Computed values

[r²SCAN with HSE06 band edges] orthorhombic ordered Mg0.5Zn0.5O in #26, fluorine incorporated on the oxygen sublattice, Wyckoff site 2a, x = 0, y = 0.16, z = 0.62 (remark: further charges may be stable): transition level above valence band (+1/0) = 3.77 eV, transition level below conduction band (+1/0) = 0.08 eV
[HSE06] Au2O3 in Fdd2, interstitial Li (remark: further charges may be stable): transition level above valence band (+1/0) = 2.23 eV, transition level below conduction band (+1/0) = 0.28 eV